With strained cells' levels (r2SCAN, without spin-orbit coupling), we obtain for SrPt4As6 (C2/c) an electron deformation potential of 1.9 eV. With strained cells' levels (r2SCAN, without spin-orbit coupling), we obtain for As₃Mo₂O₁₂Sb (Pm) (temperature: 900, bands: hse06, carriers: electrons, doping: 19) an electron deformation potential of 2.4 eV. With strained cells' levels (r2SCAN, without spin-orbit coupling), we obtain for BiSbTe₃ (R3m) an electron deformation potential of 4.1 eV. Calculations on AuBi₈Co₉Hf₄Sn₂Zr₆ (P4̄) (temperature: 900, bands: hse06, carriers: electrons, doping: 19) with strained cells' levels (r2SCAN, without spin-orbit coupling) yield an electron deformation potential of 0.4 eV.